Simulation summary

* RhTaZr2 (P4/mmm, tetragonal), (110) face, 4.6 Å slab: DFT (PBEsol) density of states within about 0.2 eV of the Fermi level 1.094 states/eV per atom
* WTiCaBa3O9 (P63mc, hexagonal): r2SCAN meta-GGA refractive indices for light polarised (across c) 2.020, refractive indices for light polarised (along c) 1.997
* AuSrBaGe2Si (Fmmm, orthorhombic): r2SCAN meta-GGA shear modulus 40.7 GPa, Young's modulus 99.1 GPa, Poisson ratio 0.22, density 6.35 g/cm³, hydrostatic bulk modulus 56.8 GPa, universal anisotropy index 0.47
* Ga2Cu2Se3S (C2, monoclinic), Si substituting for Ga (SiGa), at the chemical potential limit most favorable to the defect: r2SCAN with HSE06 band edges formation energy with Fermi level at valence band top (charge +1) -0.05 eV, formation energy with Fermi level at valence band top (charge 0) 1.47 eV, formation energy with Fermi level at valence band top (charge -1) 3.29 eV
* Cu3Er3Sb4 (I-43d, cubic): r2SCAN meta-GGA vibrational free energy (50 K) 22 meV/atom, vibrational free energy (100 K) 17 meV/atom, vibrational free energy (200 K) -7 meV/atom, vibrational free energy (298 K) -43 meV/atom, vibrational free energy (600 K) -198 meV/atom, vibrational free energy (1000 K) -463 meV/atom
* Co5Ni2 (C2/m): DFT (PBEsol) density of states within about 0.2 eV of the Fermi level 1.002 states/eV per atom, spin polarisation near the Fermi level -69.95 %, largest spin moment on one atom 1.628 μB
* C22H16AgN2O8S8 (P-1, triclinic): r2SCAN+rVV10 field gradient Vzz (Ag) -37.5 ×10²¹ V/m², field gradient's asymmetry (Ag) 0.06, field gradient Vzz (N) -9.27 ×10²¹ V/m², field gradient's asymmetry (N) 0.04, quadrupole coupling size (N) 4.58 MHz, highest NQR line (N) 3.48 MHz
* In5Zn3Ca2 (Ibam, orthorhombic): r2SCAN meta-GGA colour CIELAB (L*) 82, colour CIELAB (a*) 4, colour CIELAB (b*) -5, colour CIELAB (C*) 6
* PaBr3 (P-1, triclinic): HSE06 hybrid DFT calculated band gap 0.99 eV
* CaCsHCl2 (P4/mmm, tetragonal): r2SCAN+rVV10 field gradient Vzz (Cs) 1.27 ×10²¹ V/m², field gradient's asymmetry (Cs) 0.00, quadrupole coupling size (Cs) 0.106 MHz, highest NQR line (Cs) 0.023 MHz, field gradient Vzz (Ca) -3.30 ×10²¹ V/m², field gradient's asymmetry (Ca) 0.00
* LiGe2As2 (R-3m): rev-vdW-DF2 volume 20.2 Å³/atom
* Ni4CdCs5F15 (P63/mmc, hexagonal): r2SCAN+U largest spin moment within a sphere 1.74 μB, best other order less best altermagnet -2.1 meV per magnetic atom